Calculated properties

| formula | space group | method | plasma frequency [eV] | rms Fermi velocity [×10⁵ m/s] | resistivity times mean free path [×10⁻¹⁶ Ω m²] | lowest plasma frequency [eV] | highest plasma frequency [eV] | resistivity times mean free path along best axis [×10⁻¹⁶ Ω m²] |
|---|---|---|---|---|---|---|---|---|
| NaBi6O4(AsO4)4 | P-1 | r2SCAN | 0.49 | 0.69 | 154 | 0.39 | 0.58 | 113 |
| Ti3Al5 | Pmmm | r2SCAN | 3.79 | 4.10 | 15.3 | 3.45 | 4.20 | 13.3 |
| Zr5Pb3 | P63/mcm | r2SCAN | 2.43 | 3.16 | 29.0 | 2.00 | 3.12 | 19.4 |
| RhCu14Zn | Amm2 | r2SCAN | 5.09 | 5.78 | 11.9 | 4.36 | 5.95 | 9.02 |
| La3BiNSe | P21/m | r2SCAN+rVV10 | 2.03 | 3.12 | 39.7 | 1.72 | 2.33 | 31.9 |
| La3Pd4Sn4 | Immm | r2SCAN | 2.86 | 3.41 | 22.6 | 2.52 | 3.28 | 17.5 |
| Y8C3S | R-3m | r2SCAN+rVV10 | 2.37 | 3.11 | 29.0 | 1.45 | 2.72 | 22.4 |
| LaRh2Sn | R-3m | r2SCAN | 4.12 | 5.54 | 17.2 | 3.33 | 4.46 | 14.8 |